We ran MACE-MPA-0 (machine-learned potential) on tetragonal Bi3Ba4NaO [I4/mcm] and found that its unit cell volume (36 atoms) is 1330 Å³.

When trigonal Sn2AuNi [P-3m1] is calculated with r2SCAN+rVV10, the unit-cell volume (Z = 1) is 77.06 Å³.